crystal  space group  case  method  result
Ag4Cu3Al  I4/mmm  +2.4% uniaxial strain along [001]  SevenNet-0 (machine-learned potential)  atomic volume 15.4 Å³/atom
BaMg$_4$Ga$_2$Al  P4/mmm, tetragonal  -  DFT (r2SCAN)  lowest optical phonon frequency at Γ (imaginary shown as negative) 86.28 cm^-1